First-principles data

According to DFT (PBEsol), MgGe2Zn2O5 (space group R3m) has a volume of the unit cell (hexagonal axes) of 402.1 Å³, a number of atoms in the cell of 30 and a volume per atom of 13.40 Å³.

According to r2SCAN+SOC, SrRh2Sn2 (space group I4/mmm) has a unit cell volume of 226.8 Å³, a number of formula units Z of 2 and a volume per atom of 22.68 Å³.

According to r2SCAN meta-GGA, MnFeSi3 (space group Pcc2) has a volume of the unit cell (Z = 4) of 241.4 Å³.

According to vdW-DF3-opt1, ilmenite-type ZnTiO3 (space group R-3) has a volume of the conventional unit cell (hexagonal axes) of 308.9 Å³ and a number of formula units Z of 6.